- SrSnSiO5 (10-2) (C2/c), outermost layer 2 O, subsurface SrSnSiO: r2SCAN meta-GGA surface formation energy 1.67 J/m²
- CoHf2Se6 (P-31m): r2SCAN+rVV10 magnetic moment per atom 0.00 Bohr magnetons per atom
- NaPbB5O9 (P2_1/c): r2SCAN + SOC valence-band spin splitting Δv 0.00 meV, valence-band linear Rashba/Dresselhaus spin-splitting coefficient 0.00 eV Å, CB spin splitting 0.00 meV, linear spin-splitting coefficient of the conduction band 0.00 eV Å
- ZrPtSe2Te2 (P3m1): rVV10 K0 39 GPa